Calculated properties

VRu2B (Cmce) by PET-OMat, harmonic, on a structure that the potential relaxed and DFT didn't => upper-to-lower edge frequency ratio of the lowest phonon band gap (machine-learning potential, 1 if no gap) 1.48, EZP (ML potential) 51.5 meV/atom, vibrational entropy at 298 K by a learned potential 93.2 J/(mol K)
SnCo3Ge2 (P6/mmm, No. 191) by PBEsol+DMFT => linear specific heat coefficient γ 5.922 mJ/(mol K²)
Y2Cu7Zn3 (P2/m) by r²SCAN => formation energy relative to the convex hull 1 meV/atom, cohesive energy 3.60 eV atom⁻¹, total density of states (TDOS) at EF 0.52 per eV per atom, Sommerfeld constant without mass enhancement 14.9 mJ/(mol K²), mass density 7.51 g/cm³
NpPd2Au3 (Imm2) by r²SCAN => formation energy relative to the convex hull 0.0 meV/atom, cohesive energy 4.36 eV atom⁻¹, total density of states (TDOS) at EF 0.20 per eV per atom, Sommerfeld constant without mass enhancement 2.82 mJ/(mol K²), mass density 15.27 g/cm³, DFT+SOC formation energy -0.532 eV atom⁻¹